Simulation summary

Li1 Mg2 Sn1 (I4/mmm, #139) by r²SCAN -> width of the photon-energy range with indefinite permittivity 0.00 eV, CIELAB chroma C*$_{ab}$ 8, color coordinate L* 83, redness (a*) -4, b* component in CIE L*a*b* color space -7, minimum principal-axis plasma energy ħω_p,min 4.21 eV
Ta2CN (R-3m) by r²SCAN -> width of the photon-energy range with indefinite permittivity 0.72 eV, CIELAB chroma C*$_{ab}$ 3, color coordinate L* 85, redness (a*) 2, b* component in CIE L*a*b* color space 3, minimum principal-axis plasma energy ħω_p,min 4.40 eV
RaOs2B2 (I4/mmm) by r2SCAN+rVV10 -> width of the photon-energy range with indefinite permittivity 0.73 eV, CIELAB chroma C*$_{ab}$ 1, color coordinate L* 65, redness (a*) 0.00, b* component in CIE L*a*b* color space 1, minimum principal-axis plasma energy ħω_p,min 0.93 eV
Mg1 Pd1 Sn1 (Pnma, #62) by r²SCAN -> width of the photon-energy range with indefinite permittivity 0.00 eV, CIELAB chroma C*$_{ab}$ 33, color coordinate L* 82, redness (a*) 2, b* component in CIE L*a*b* color space 33, minimum principal-axis plasma energy ħω_p,min 4.78 eV
Li1 Sn1 (P2/m, #10) by r²SCAN -> width of the photon-energy range with indefinite permittivity 0.00 eV, CIELAB chroma C*$_{ab}$ 2, color coordinate L* 89, redness (a*) -2, b* component in CIE L*a*b* color space 0.00, minimum principal-axis plasma energy ħω_p,min 4.43 eV
Sb2 Te1 Th2 Y1 (P3m1, #156) by r²SCAN -> width of the photon-energy range with indefinite permittivity 0.00 eV, CIELAB chroma C*$_{ab}$ 9, color coordinate L* 60, redness (a*) -4, b* component in CIE L*a*b* color space -8, minimum principal-axis plasma energy ħω_p,min 4.10 eV
Ba1 Rh2 (Fd$\bar{3}$m, #227) by r²SCAN -> width of the photon-energy range with indefinite permittivity 0.00 eV, CIELAB chroma C*$_{ab}$ 15, color coordinate L* 80, redness (a*) -2, b* component in CIE L*a*b* color space 14, minimum principal-axis plasma energy ħω_p,min 3.97 eV
Ir2 Rh3 Sc1 (R$\bar{3}$m, #166) by r²SCAN -> width of the photon-energy range with indefinite permittivity 0.00 eV, CIELAB chroma C*$_{ab}$ 8, color coordinate L* 88, redness (a*) -1, b* component in CIE L*a*b* color space 8, minimum principal-axis plasma energy ħω_p,min 5.12 eV
Ca1 Pt1 Sn1 (Pnma, #62) by r2SCAN+rVV10 -> width of the photon-energy range with indefinite permittivity 0.00 eV, CIELAB chroma C*$_{ab}$ 14, color coordinate L* 73, redness (a*) 12, b* component in CIE L*a*b* color space 6, minimum principal-axis plasma energy ħω_p,min 3.15 eV
NbPdSi (Pnma) by r2SCAN+rVV10 -> width of the photon-energy range with indefinite permittivity 0.00 eV, CIELAB chroma C*$_{ab}$ 3, color coordinate L* 78, redness (a*) -2, b* component in CIE L*a*b* color space 2, minimum principal-axis plasma energy ħω_p,min 2.72 eV
Ca1 In2 Zn1 (I4/mcm, #140) by r2SCAN+rVV10 -> width of the photon-energy range with indefinite permittivity 0.00 eV, CIELAB chroma C*$_{ab}$ 2, color coordinate L* 91, redness (a*) 0.00, b* component in CIE L*a*b* color space 2, minimum principal-axis plasma energy ħω_p,min 5.39 eV
Ca3 Ga2 Si4 (P$\bar{6}$2m, #189) by r²SCAN -> width of the photon-energy range with indefinite permittivity 0.00 eV, CIELAB chroma C*$_{ab}$ 17, color coordinate L* 60, redness (a*) 7, b* component in CIE L*a*b* color space -16, minimum principal-axis plasma energy ħω_p,min 3.10 eV
CaPt3P (P4/nmm) by r2SCAN+rVV10 -> width of the photon-energy range with indefinite permittivity 0.00 eV, CIELAB chroma C*$_{ab}$ 1, color coordinate L* 80, redness (a*) 1, b* component in CIE L*a*b* color space 0.00, minimum principal-axis plasma energy ħω_p,min 3.40 eV
Hg7 Sb2 (R$\bar{3}$, #148) by r2SCAN+rVV10 -> width of the photon-energy range with indefinite permittivity 0.00 eV, CIELAB chroma C*$_{ab}$ 3, color coordinate L* 89, redness (a*) 0.00, b* component in CIE L*a*b* color space 3, minimum principal-axis plasma energy ħω_p,min 1.94 eV
Se1 Zr2 (Pnnm, #58) by r²SCAN -> width of the photon-energy range with indefinite permittivity 0.00 eV, CIELAB chroma C*$_{ab}$ 3, color coordinate L* 77, redness (a*) 0.00, b* component in CIE L*a*b* color space 3, minimum principal-axis plasma energy ħω_p,min 1.59 eV
Be2 P2 Sc1 (P$\bar{3}$m1, #164) by r²SCAN -> width of the photon-energy range with indefinite permittivity 0.70 eV, CIELAB chroma C*$_{ab}$ 5, color coordinate L* 65, redness (a*) 1, b* component in CIE L*a*b* color space -5, minimum principal-axis plasma energy ħω_p,min 2.50 eV
Co1 Sc1 (Pm$\bar{3}$m, #221) by r²SCAN -> width of the photon-energy range with indefinite permittivity 0.00 eV, CIELAB chroma C*$_{ab}$ 2, color coordinate L* 75, redness (a*) -2, b* component in CIE L*a*b* color space 0.00, minimum principal-axis plasma energy ħω_p,min 3.26 eV
TiTa3B4 (Pmm2) by r2SCAN+rVV10 -> width of the photon-energy range with indefinite permittivity 0.00 eV, CIELAB chroma C*$_{ab}$ 6, color coordinate L* 76, redness (a*) 1, b* component in CIE L*a*b* color space 6, minimum principal-axis plasma energy ħω_p,min 3.42 eV
Li5Hg2Bi5 (P4mm) by r2SCAN+rVV10 -> width of the photon-energy range with indefinite permittivity 0.00 eV, CIELAB chroma C*$_{ab}$ 1, color coordinate L* 87, redness (a*) 0.00, b* component in CIE L*a*b* color space 1, minimum principal-axis plasma energy ħω_p,min 2.13 eV
1T-TaS$_2$ (P$\bar{3}$m1, #164) by r²SCAN -> width of the photon-energy range with indefinite permittivity 0.31 eV, CIELAB chroma C*$_{ab}$ 23, color coordinate L* 71, redness (a*) -3, b* component in CIE L*a*b* color space 22, minimum principal-axis plasma energy ħω_p,min 2.08 eV
Ga6PbSi4 (R-3c) by r²SCAN -> width of the photon-energy range with indefinite permittivity 0.00 eV, CIELAB chroma C*$_{ab}$ 0.00, color coordinate L* 92, redness (a*) 0.00, b* component in CIE L*a*b* color space 0.00, minimum principal-axis plasma energy ħω_p,min 4.70 eV
CaHgC4 (P6/mmm) by r²SCAN -> width of the photon-energy range with indefinite permittivity 0.00 eV, CIELAB chroma C*$_{ab}$ 5, color coordinate L* 71, redness (a*) -3, b* component in CIE L*a*b* color space -4, minimum principal-axis plasma energy ħω_p,min 1.85 eV
In1 Te2 (P$\bar{3}$m1, #164) by r²SCAN -> width of the photon-energy range with indefinite permittivity 0.00 eV, CIELAB chroma C*$_{ab}$ 6, color coordinate L* 82, redness (a*) -2, b* component in CIE L*a*b* color space -6, minimum principal-axis plasma energy ħω_p,min 5.06 eV
Ba1 Mg4 P1 (Cmmm, #65) by r²SCAN -> width of the photon-energy range with indefinite permittivity 0.22 eV, CIELAB chroma C*$_{ab}$ 8, color coordinate L* 86, redness (a*) 2, b* component in CIE L*a*b* color space 8, minimum principal-axis plasma energy ħω_p,min 0.72 eV
ScMg2Al (P4/mmm) by r²SCAN -> width of the photon-energy range with indefinite permittivity 0.00 eV, CIELAB chroma C*$_{ab}$ 5, color coordinate L* 80, redness (a*) 2, b* component in CIE L*a*b* color space 5, minimum principal-axis plasma energy ħω_p,min 4.41 eV
SbP (Fm-3m) by r²SCAN -> width of the photon-energy range with indefinite permittivity 0.00 eV, CIELAB chroma C*$_{ab}$ 1, color coordinate L* 94, redness (a*) 0.00, b* component in CIE L*a*b* color space -1, minimum principal-axis plasma energy ħω_p,min 5.85 eV
Ag1 Ca1 Mg2 (Cmcm, #63) by r²SCAN -> width of the photon-energy range with indefinite permittivity 0.00 eV, CIELAB chroma C*$_{ab}$ 7, color coordinate L* 86, redness (a*) 0.00, b* component in CIE L*a*b* color space -7, minimum principal-axis plasma energy ħω_p,min 4.09 eV
Mg1 Pt1 Y2 (Fm$\bar{3}$m, #225) by r²SCAN -> width of the photon-energy range with indefinite permittivity 0.00 eV, CIELAB chroma C*$_{ab}$ 23, color coordinate L* 59, redness (a*) 22, b* component in CIE L*a*b* color space -8, minimum principal-axis plasma energy ħω_p,min 2.75 eV
HfMoTe (P4/nmm) by r2SCAN+rVV10 -> width of the photon-energy range with indefinite permittivity 0.10 eV, CIELAB chroma C*$_{ab}$ 1, color coordinate L* 76, redness (a*) 1, b* component in CIE L*a*b* color space 0.00, minimum principal-axis plasma energy ħω_p,min 1.61 eV
Ba2 N1 (R$\bar{3}$m, #166) by r2SCAN+rVV10 -> width of the photon-energy range with indefinite permittivity 0.30 eV, CIELAB chroma C*$_{ab}$ 5, color coordinate L* 61, redness (a*) -4, b* component in CIE L*a*b* color space -3, minimum principal-axis plasma energy ħω_p,min 0.71 eV
Sb2 Sr1 Zn1 (I4/mmm, #139) by r2SCAN+rVV10 -> width of the photon-energy range with indefinite permittivity 1.25 eV, CIELAB chroma C*$_{ab}$ 17, color coordinate L* 63, redness (a*) 2, b* component in CIE L*a*b* color space -17, minimum principal-axis plasma energy ħω_p,min 0.66 eV
Lu4PtTe4 (P-43m) by r2SCAN+rVV10 -> width of the photon-energy range with indefinite permittivity 0.00 eV, CIELAB chroma C*$_{ab}$ 13, color coordinate L* 65, redness (a*) 9, b* component in CIE L*a*b* color space 10, minimum principal-axis plasma energy ħω_p,min 3.69 eV